formula & space group & functional & result \\
\hline
Tb₂EuZn₁₁ & #71 & PBE+U & volume of the unit cell (28 atoms) 521.1 Å³ \\
Ba₁₅PbHf₄Ti₁₂O₄₈ & #8 & HSE & volume of the unit cell 2131 Å³; number of atoms in the cell 160; volume per atom 13.32 Å³ \\
Ca₃SiN & #221 & SevenNet-l3i5 (machine-learned potential) & volume of the unit cell (Z = 1) 111.7 Å³ \\
TiPtCuAl & #216 & GGA-PBEsol & volume of the unit cell (16 atoms) 225.7 Å³ \\
Th₂ScC₂As & #194 & r²SCAN & volume of the unit cell 241.0 Å³; number of atoms in the cell 12 \\
Pa₂AsSe & #166 & r²SCAN & volume of the unit cell (hexagonal axes, 12 atoms) 286.6 Å³ \\
HfZrB4 & P6/mmm & r²SCAN & volume of the unit cell 60.49 Å³; number of formula units Z 1; volume per atom 10.08 Å³ \\
KCu2Au4 & P4/mmm & GGA-PBE & volume of the unit cell 148.7 Å³; number of formula units Z 1 \\